According to PET-OMat-S (machine-learned potential), CoPd intermetallic (space group P-6m2) has a unit-cell volume of 106.5 Å³ and a number of formula units Z of 4.
At the DFT-r2SCAN level, Sc3Cu2Sn3 (space group P-62m) shows a unit-cell volume of 161.5 Å³, a number of formula units Z of 1 and a volume per atom of 20.19 Å³.
At the DFT-r2SCAN level, Ba$_2$CuTcO$_6$ (barium copper technetium oxide) (space group Fm-3m) shows a unit-cell volume (40 atoms) of 529.6 Å³.
At the DFT-r2SCAN level, K$_2$CaThO$_4$ (potassium calcium thorium oxide) (space group P2/m) shows a unit-cell volume (Z = 1) of 138.4 Å³ and a volume per atom of 17.30 Å³.
According to DFT-r2SCAN, UCoGe3 (space group I4mm) has a unit-cell volume of 177.1 Å³ and a number of atoms in the cell of 10.
According to DFT-PBEsol, Ca$_2$AsN$_3$ (space group Cmc2$_1$) has a unit-cell volume (24 atoms) of 360.2 Å³ and a volume per atom of 15.01 Å³.
According to DFT-r2SCAN, MgCdZnO$_3$ (magnesium cadmium zinc oxide) (space group P6$_1$) has a unit-cell volume (36 atoms) of 471.6 Å³ and a volume per atom of 13.10 Å³.
At the HSE06+D3 level, C10H14MgN4O8 (space group P-1) shows a unit-cell volume of 341.9 Å³ and a number of formula units Z of 1.
According to DFT-r2SCAN, TiAgAuZn intermetallic (space group F-43m) has a unit-cell volume (16 atoms) of 257.1 Å³.
At the vdW-DF3-opt2 level, TiMnRhPb intermetallic (space group F-43m) shows a unit-cell volume (Z = 4) of 244.7 Å³.
At the DFT-r2SCAN level, Li$_2$CdGeS$_4$ (space group Fmm2) shows a unit-cell volume of 676.2 Å³ and a number of formula units Z of 4.
According to DFT-HSE06, Cd$_4$HgS$_3$Te$_2$ (space group Cm) has a unit-cell volume (20 atoms) of 581.2 Å³ and a volume per atom of 29.06 Å³.
At the PET-OMat-S (machine-learned potential) level, HfGeO$_4$ (space group P-4m2) shows a unit-cell volume (Z = 1) of 65.28 Å³.
At the DFT-r2SCAN level, Zr$_3$In$_3$Al$_2$ intermetallic (space group P-62m) shows a unit-cell volume (Z = 1) of 167.8 Å³ and a volume per atom of 20.97 Å³.
At the DFT-PBEsol level, Rb4ScHf2SnSbO12 (space group P3m1) shows a unit-cell volume (21 atoms) of 294.0 Å³.
At the DFT-HSE06 level, NaCuZrS$_3$ (sodium copper zirconium sulfide) (space group Cmcm) shows a unit-cell volume (24 atoms) of 472.8 Å³ and a volume per atom of 19.70 Å³.